Formula; Symmetry; Functional; Result
Ca4Pd3Ag; Pmm2; r²SCAN; "plasma frequency ω_p 3.96 eV; root-mean-square Fermi velocity 6.53 ×10⁵ m/s; product of resistivity and mean free path 21.9 ×10⁻¹⁶ Ω m²; ω_p,min 3.52 eV; Drude plasma energy (maximum over directions) 4.69 eV; best-axis ρλ 17.0 ×10⁻¹⁶ Ω m²"
Ac4Ir2Se; R-3m; r2SCAN+rVV10; "plasma frequency ω_p 0.89 eV; root-mean-square Fermi velocity 2.42 ×10⁵ m/s; product of resistivity and mean free path 166 ×10⁻¹⁶ Ω m²; ω_p,min 0.60 eV; Drude plasma energy (maximum over directions) 1.00 eV; best-axis ρλ 134 ×10⁻¹⁶ Ω m²"
tetragonal scandium zinc silicide ScZn2Si; P4/mmm; r²SCAN; "plasma frequency ω_p 5.98 eV; root-mean-square Fermi velocity 9.23 ×10⁵ m/s; product of resistivity and mean free path 13.2 ×10⁻¹⁶ Ω m²; ω_p,min 5.23 eV; Drude plasma energy (maximum over directions) 6.33 eV; best-axis ρλ 12.1 ×10⁻¹⁶ Ω m²"
La2PdCu3Al4; P-4m2; r²SCAN; "plasma frequency ω_p 4.35 eV; root-mean-square Fermi velocity 4.37 ×10⁵ m/s; product of resistivity and mean free path 12.3 ×10⁻¹⁶ Ω m²; ω_p,min 3.49 eV; Drude plasma energy (maximum over directions) 4.73 eV; best-axis ρλ 10.4 ×10⁻¹⁶ Ω m²"
orthorhombic hafnium phosphide Hf3P2; Pnma; r²SCAN; "plasma frequency ω_p 2.42 eV; root-mean-square Fermi velocity 3.15 ×10⁵ m/s; product of resistivity and mean free path 29.4 ×10⁻¹⁶ Ω m²; ω_p,min 2.09 eV; Drude plasma energy (maximum over directions) 2.79 eV; best-axis ρλ 26.9 ×10⁻¹⁶ Ω m²"
cubic Ti-V-Tc compound TiVTc2; Fm-3m; r²SCAN; "plasma frequency ω_p 6.70 eV; root-mean-square Fermi velocity 5.83 ×10⁵ m/s; product of resistivity and mean free path 6.83 ×10⁻¹⁶ Ω m²"
tetragonal Ca-Zr-Pd compound CaZrPd6; P4/mmm; r²SCAN; "plasma frequency ω_p 3.95 eV; root-mean-square Fermi velocity 5.03 ×10⁵ m/s; product of resistivity and mean free path 18.0 ×10⁻¹⁶ Ω m²; ω_p,min 3.92 eV; Drude plasma energy (maximum over directions) 4.00 eV; best-axis ρλ 17.5 ×10⁻¹⁶ Ω m²"
monoclinic titanium carbide Ti6C5; C2/m; r²SCAN; "plasma frequency ω_p 3.35 eV; root-mean-square Fermi velocity 4.16 ×10⁵ m/s; product of resistivity and mean free path 19.1 ×10⁻¹⁶ Ω m²; ω_p,min 2.86 eV; Drude plasma energy (maximum over directions) 3.75 eV; best-axis ρλ 15.5 ×10⁻¹⁶ Ω m²"
tetragonal Mo-Pt-Cu compound MoPt2Cu; P4/mmm; r²SCAN; "plasma frequency ω_p 6.05 eV; root-mean-square Fermi velocity 6.21 ×10⁵ m/s; product of resistivity and mean free path 9.11 ×10⁻¹⁶ Ω m²; ω_p,min 5.53 eV; Drude plasma energy (maximum over directions) 6.29 eV; best-axis ρλ 8.50 ×10⁻¹⁶ Ω m²"
tetragonal lithium yttrium sulfide LiY4S5; I4/m; r²SCAN; "plasma frequency ω_p 4.56 eV; root-mean-square Fermi velocity 7.70 ×10⁵ m/s; product of resistivity and mean free path 18.7 ×10⁻¹⁶ Ω m²; ω_p,min 3.89 eV; Drude plasma energy (maximum over directions) 5.66 eV; best-axis ρλ 12.3 ×10⁻¹⁶ Ω m²"
monoclinic Ni3Sb2Se2; C2/m; r²SCAN; "plasma frequency ω_p 4.01 eV; root-mean-square Fermi velocity 4.25 ×10⁵ m/s; product of resistivity and mean free path 14.5 ×10⁻¹⁶ Ω m²; ω_p,min 3.20 eV; Drude plasma energy (maximum over directions) 4.44 eV; best-axis ρλ 12.6 ×10⁻¹⁶ Ω m²"
tetragonal Ti-Pt-Ga compound TiPtGa2; P4/mmm; r²SCAN; "plasma frequency ω_p 5.10 eV; root-mean-square Fermi velocity 5.64 ×10⁵ m/s; product of resistivity and mean free path 11.4 ×10⁻¹⁶ Ω m²; ω_p,min 4.65 eV; Drude plasma energy (maximum over directions) 5.31 eV; best-axis ρλ 11.0 ×10⁻¹⁶ Ω m²"